1. RbKVSe2S (space group C2/m, #12): r2SCAN+rVV10 number of electrons in occupied 4p states per Se atom 4.9, barycentre of the filled part of the Se 4p band referenced to the valence band edge Ev -2.18 eV, number of electrons in occupied 3p states per S atom 4.7, barycentre of the filled part of the S 3p band referenced to the valence band edge Ev -3.40 eV
2. Rb3Ac2PuS6 (space group C2/m): r2SCAN+rVV10 number of electrons in occupied 5f states per Pu atom 5.3, barycentre of the filled part of the Pu 5f band referenced to the valence band edge Ev -0.57 eV, number of electrons in occupied 3p states per S atom 4.8, barycentre of the filled part of the S 3p band referenced to the valence band edge Ev -2.40 eV
3. C10H18N2S2 (space group C2/c): r2SCAN+rVV10 number of electrons in occupied 2p states per C atom 2.8, barycentre of the filled part of the C 2p band referenced to the valence band edge Ev -5.59 eV, number of electrons in occupied 1s states per H atom 0.7, barycentre of the filled part of the H 1s band referenced to the valence band edge Ev -5.50 eV, number of electrons in occupied 2p states per N atom 3.1, barycentre of the filled part of the N 2p band referenced to the valence band edge Ev -5.88 eV
4. NaPb2Cl5 (space group Cmcm, #63): r2SCAN+rVV10 number of electrons in occupied 6s states per Pb atom 2.0, barycentre of the filled part of the Pb 6s band referenced to the valence band edge Ev -6.10 eV, number of electrons in occupied 6p states per Pb atom 1.2, number of electrons in occupied 3p states per Cl atom 5.5, barycentre of the filled part of the Cl 3p band referenced to the valence band edge Ev -2.01 eV
5. CaScPt2 (space group P4/mmm): r²SCAN number of electrons in occupied 3d states per Sc atom 1.8, occupied Sc 3d band center relative to the Fermi level -3.14 eV, number of electrons in occupied 5d states per Pt atom 9.2, occupied Pt 5d band center relative to the Fermi level -3.35 eV
6. TiNiIrAl (space group F-43m, #216): r²SCAN number of electrons in occupied 3d states per Ti atom 2.9, barycentre of the filled part of the Ti 3d band referenced to the valence band edge Ev -2.80 eV, number of electrons in occupied 3d states per Ni atom 8.8, barycentre of the filled part of the Ni 3d band referenced to the valence band edge Ev -2.57 eV, number of electrons in occupied 5d states per Ir atom 8.1, barycentre of the filled part of the Ir 5d band referenced to the valence band edge Ev -3.66 eV
7. AgCr2Te4 (space group Fd-3m, #227): r2SCAN+rVV10 number of electrons in occupied 5p states per Te atom 4.5, occupied Te 5p band center relative to the Fermi level -2.66 eV
8. BaBeF4 (space group Pnma): r²SCAN number of electrons in occupied 5p states per Ba atom 5.9, barycentre of the filled part of the Ba 5p band referenced to the valence band edge Ev -8.10 eV, number of electrons in occupied 2p states per F atom 5.7, barycentre of the filled part of the F 2p band referenced to the valence band edge Ev -1.27 eV
9. Ti2Ni3Rh3 (space group Pmmm, #47): r²SCAN number of electrons in occupied 3d states per Ti atom 2.8, occupied Ti 3d band center relative to the Fermi level -2.56 eV, number of electrons in occupied 3d states per Ni atom 8.8, occupied Ni 3d band center relative to the Fermi level -1.99 eV, number of electrons in occupied 4d states per Rh atom 8.3, occupied Rh 4d band center relative to the Fermi level -2.97 eV
10. TlAlThS4 (space group P2_1/m, #11): r2SCAN+rVV10 number of electrons in occupied 6s states per Tl atom 1.9, barycentre of the filled part of the Tl 6s band referenced to the valence band edge Ev -3.75 eV, number of electrons in occupied 6p states per Tl atom 0.8, number of electrons in occupied 3p states per Al atom 1.6, number of electrons in occupied 6d states per Th atom 2.2, number of electrons in occupied 5f states per Th atom 0.6
11. BaMgZnIn2 (space group I-4m2, #119): r²SCAN number of electrons in occupied 5p states per Ba atom 6.0, occupied Ba 5p band center relative to the Fermi level -13.68 eV, number of electrons in occupied 3d states per Zn atom 10, occupied Zn 3d band center relative to the Fermi level -7.15 eV, number of electrons in occupied 5s states per In atom 1.5, occupied In 5s band center relative to the Fermi level -5.43 eV
12. KHgTlTe (space group F-43m, #216): r2SCAN+rVV10 number of electrons in occupied 3p states per K atom 6.0, barycentre of the filled part of the K 3p band referenced to the valence band edge Ev -14.02 eV, number of electrons in occupied 5d states per Hg atom 10, barycentre of the filled part of the Hg 5d band referenced to the valence band edge Ev -6.46 eV, number of electrons in occupied 6s states per Tl atom 1.9, barycentre of the filled part of the Tl 6s band referenced to the valence band edge Ev -5.04 eV
13. La3Cu9In2 (space group Immm, #71): r²SCAN number of electrons in occupied 5d states per La atom 2.5, occupied La 5d band center relative to the Fermi level -2.43 eV, number of electrons in occupied 4f states per La atom 0.2, occupied La 4f band center relative to the Fermi level -1.81 eV, number of electrons in occupied 3d states per Cu atom 9.7, occupied Cu 3d band center relative to the Fermi level -3.04 eV
14. BaCu2MnBr8 (space group C2/m, #12): r2SCAN+U+rVV10 number of electrons in occupied 5p states per Ba atom 6.0, barycentre of the filled part of the Ba 5p band referenced to the valence band edge Ev -12.08 eV, number of electrons in occupied 3d states per Cu atom 9.5, barycentre of the filled part of the Cu 3d band referenced to the valence band edge Ev -3.44 eV, number of electrons in occupied 3d states per Mn atom 5.2, barycentre of the filled part of the Mn 3d band referenced to the valence band edge Ev -3.52 eV
15. Pd6SnTeS (space group I4mm, #107): r²SCAN number of electrons in occupied 5s states per Te atom 1.8, occupied Te 5s band center relative to the Fermi level -12.20 eV, number of electrons in occupied 5p states per Te atom 4.0, occupied Te 5p band center relative to the Fermi level -4.29 eV, number of electrons in occupied 3p states per S atom 4.5, occupied S 3p band center relative to the Fermi level -4.76 eV
16. YPd3As2 (space group P-3m1, #164): r²SCAN number of electrons in occupied 4d states per Y atom 2.1, occupied Y 4d band center relative to the Fermi level -3.01 eV, number of electrons in occupied 4d states per Pd atom 9.2, occupied Pd 4d band center relative to the Fermi level -3.37 eV, number of electrons in occupied 4s states per As atom 1.6, occupied As 4s band center relative to the Fermi level -11.89 eV
17. C16H13ClN2O3 (space group Cc): r2SCAN+rVV10 number of electrons in occupied 2p states per N atom 3.3, barycentre of the filled part of the N 2p band referenced to the valence band edge Ev -5.04 eV, number of electrons in occupied 3p states per Cl atom 5.1, barycentre of the filled part of the Cl 3p band referenced to the valence band edge Ev -3.43 eV
18. Zr4Ga2Al9Si (space group Pmmm, #47): r²SCAN number of electrons in occupied 4d states per Zr atom 3.5, occupied Zr 4d band center relative to the Fermi level -2.60 eV, number of electrons in occupied 4s states per Ga atom 1.1, occupied Ga 4s band center relative to the Fermi level -6.58 eV, number of electrons in occupied 4p states per Ga atom 2.0, occupied Ga 4p band center relative to the Fermi level -4.01 eV
19. Sr3Al2O6 (space group I4/mmm): r²SCAN number of electrons in occupied 3p states per Al atom 0.7, barycentre of the filled part of the Al 3p band referenced to the valence band edge Ev -4.02 eV, number of electrons in occupied 2p states per O atom 5.3, barycentre of the filled part of the O 2p band referenced to the valence band edge Ev -2.59 eV
20. ZnAuTe2 (space group I-42d, #122): r2SCAN+rVV10 number of electrons in occupied 5p states per Te atom 4.7, occupied Te 5p band center relative to the Fermi level -2.85 eV
21. Sr2Pt3ZnGa4 (space group P-4m2): r²SCAN number of electrons in occupied 4p states per Ga atom 2.4, occupied Ga 4p band center relative to the Fermi level -3.10 eV
22. CaLaPtGe2 (space group C2/m, #12): r²SCAN number of electrons in occupied 4s states per Ge atom 1.4, occupied Ge 4s band center relative to the Fermi level -8.44 eV, number of electrons in occupied 4p states per Ge atom 3.2, occupied Ge 4p band center relative to the Fermi level -2.35 eV
23. MnCu5Ge2 (space group P4/mmm, #123): r²SCAN number of electrons in occupied 3d states per Mn atom 5.7, occupied Mn 3d band center relative to the Fermi level -3.11 eV, number of electrons in occupied 3d states per Cu atom 9.7, occupied Cu 3d band center relative to the Fermi level -3.47 eV, number of electrons in occupied 4s states per Ge atom 1.6, occupied Ge 4s band center relative to the Fermi level -9.27 eV
24. PdAg2Bi (space group F-43m, #216): r²SCAN number of electrons in occupied 4d states per Pd atom 9.5, occupied Pd 4d band center relative to the Fermi level -2.61 eV, number of electrons in occupied 4d states per Ag atom 9.9, occupied Ag 4d band center relative to the Fermi level -4.97 eV, number of electrons in occupied 6s states per Bi atom 1.9, occupied Bi 6s band center relative to the Fermi level -11.20 eV
25. Tl2IF (space group Pnma, #62): r2SCAN+rVV10 number of electrons in occupied 6s states per Tl atom 1.8, barycentre of the filled part of the Tl 6s band referenced to the valence band edge Ev -3.52 eV, number of electrons in occupied 6p states per Tl atom 0.8, barycentre of the filled part of the Tl 6p band referenced to the valence band edge Ev -3.38 eV, number of electrons in occupied 5p states per I atom 5.2, barycentre of the filled part of the I 5p band referenced to the valence band edge Ev -1.26 eV
26. CsYP2Se4S3 (space group C2, #5): r2SCAN+rVV10 number of electrons in occupied 5p states per Cs atom 6.0, barycentre of the filled part of the Cs 5p band referenced to the valence band edge Ev -7.57 eV, number of electrons in occupied 4d states per Y atom 1.7, number of electrons in occupied 3p states per P atom 2.9, number of electrons in occupied 4p states per Se atom 4.5, barycentre of the filled part of the Se 4p band referenced to the valence band edge Ev -1.80 eV
27. PdGaAl (space group I4mm, #107): r²SCAN number of electrons in occupied 3p states per Al atom 2.0, occupied Al 3p band center relative to the Fermi level -4.86 eV
28. C16H11AgF2N3O2P (space group P-1, #2): r2SCAN+rVV10 number of electrons in occupied 4d states per Ag atom 9.8, barycentre of the filled part of the Ag 4d band referenced to the valence band edge Ev -2.04 eV, number of electrons in occupied 2p states per C atom 2.7, barycentre of the filled part of the C 2p band referenced to the valence band edge Ev -5.38 eV, number of electrons in occupied 3p states per P atom 1.1, barycentre of the filled part of the P 3p band referenced to the valence band edge Ev -6.12 eV
29. Fe3Si4 (space group C2/m, #12): r²SCAN number of electrons in occupied 3d states per Fe atom 6.9, occupied Fe 3d band center relative to the Fermi level -2.59 eV, number of electrons in occupied 3p states per Si atom 2.8, occupied Si 3p band center relative to the Fermi level -3.99 eV
30. DyCo4B (space group P6/mmm, #191): r²SCAN number of electrons in occupied 5d states per Dy atom 2.3, occupied Dy 5d band center relative to the Fermi level -2.90 eV, number of electrons in occupied 3d states per Co atom 7.8, occupied Co 3d band center relative to the Fermi level -2.48 eV, number of electrons in occupied 2p states per B atom 2.7, occupied B 2p band center relative to the Fermi level -4.22 eV
31. AgPd2F6 (space group P4_2/mnm, #136): r²SCAN number of electrons in occupied 4d states per Ag atom 9.8, barycentre of the filled part of the Ag 4d band referenced to the valence band edge Ev -1.33 eV, number of electrons in occupied 4d states per Pd atom 8.2, barycentre of the filled part of the Pd 4d band referenced to the valence band edge Ev -2.59 eV, number of electrons in occupied 2p states per F atom 5.6, barycentre of the filled part of the F 2p band referenced to the valence band edge Ev -4.62 eV
32. CsPuSF2 (space group Cmcm): r²SCAN number of electrons in occupied 5p states per Cs atom 5.9, occupied Cs 5p band center relative to the Fermi level -8.93 eV, number of electrons in occupied 6d states per Pu atom 1.4, occupied Pu 6d band center relative to the Fermi level -4.29 eV, number of electrons in occupied 5f states per Pu atom 5.2, occupied Pu 5f band center relative to the Fermi level -1.22 eV